| compound | space group | functional | remark | result |
|---|---|---|---|---|
| Co₂FeMn | P4/nmm | r2SCAN | - | highest magnetic moment on any atom 3.38 Bohr magnetons; magnetisation μ0M 0.00 T; absolute value of the spin polarization at EF 0.00 %; ferromagnetic stabilization energy relative to the lowest competing magnetic order -55 meV per magnetic atom |
| LiMn3I8 | R-3m | r2SCAN+rVV10 | - | highest magnetic moment on any atom 4.42 Bohr magnetons; magnetisation μ0M 0.42 T; absolute value of the spin polarization at EF 100 %; ferromagnetic stabilization energy relative to the lowest competing magnetic order 9 meV per magnetic atom |
| MoHf₃N₄ | Pm-3m | r2SCAN | - | highest magnetic moment on any atom 1.04 Bohr magnetons; magnetisation μ0M 0.21 T; absolute value of the spin polarization at EF 21 %; ferromagnetic stabilization energy relative to the lowest competing magnetic order 18 meV per magnetic atom |
| Ga₂MnSi₃ | Cm | r2SCAN | the magnetic order is undecided | highest magnetic moment on any atom 2.29 Bohr magnetons; magnetisation μ0M 0.10 T; absolute value of the spin polarization at EF 14 %; ferromagnetic stabilization energy relative to the lowest competing magnetic order -2 meV per magnetic atom |
| MgNiMn3O8 | R-3m | r2SCAN+U | - | highest magnetic moment on any atom 2.69 Bohr magnetons; magnetisation μ0M 0.58 T; ferromagnetic stabilization energy relative to the lowest competing magnetic order -16 meV per magnetic atom |
| GaNi₈Co₇ | Pmm2 | r2SCAN | - | highest magnetic moment on any atom 2.04 Bohr magnetons; magnetisation μ0M 1.20 T; absolute value of the spin polarization at EF 60 %; ferromagnetic stabilization energy relative to the lowest competing magnetic order 6 meV per magnetic atom |
| Fe₇Li₅O₁₂ | C2 | r2SCAN+U | - | highest magnetic moment on any atom 3.96 Bohr magnetons; magnetisation μ0M 0.69 T; ferromagnetic stabilization energy relative to the lowest competing magnetic order -61 meV per magnetic atom |
| Al₈Cr₂Mo | C2/m | r2SCAN | - | highest magnetic moment on any atom 2.57 Bohr magnetons; magnetisation μ0M 0.00 T; absolute value of the spin polarization at EF 0.00 %; ferromagnetic stabilization energy relative to the lowest competing magnetic order -137 meV per magnetic atom |
| Pt₃Ni₇ | Pmm2 | r2SCAN | - | highest magnetic moment on any atom 0.93 Bohr magnetons; magnetisation μ0M 0.63 T; absolute value of the spin polarization at EF 66 %; ferromagnetic stabilization energy relative to the lowest competing magnetic order 5 meV per magnetic atom |
| Cd₅TiK | P3m1 | r2SCAN | - | highest magnetic moment on any atom 0.82 Bohr magnetons; magnetisation μ0M 0.00 T; absolute value of the spin polarization at EF 1 % |
| MnTaN | P4/nmm | PBEsol | - | highest magnetic moment on any atom 1.30 Bohr magnetons; magnetisation μ0M 0.30 T; absolute value of the spin polarization at EF 53 %; ferromagnetic stabilization energy relative to the lowest competing magnetic order 9 meV per magnetic atom |
| CaRu2O5 | Pbam | r2SCAN | - | highest magnetic moment on any atom 1.00 Bohr magnetons; magnetisation μ0M 0.00 T; ferromagnetic stabilization energy relative to the lowest competing magnetic order -67 meV per magnetic atom |